Task: estimate the r²SCAN+rVV10 and r²SCAN result for Ba₂HfSeS₃ (Immm, orthorhombic).
Answer: dimensionless Fröhlich coupling strength for electrons 1.78, polaron binding energy for electrons 51 meV, polaron-renormalized electron effective mass 0.46 m_0, hole Fröhlich parameter α_h 3.08, E_bind of the hole polaron 87 meV and hole-polaron mass m_pol 2.1 m_0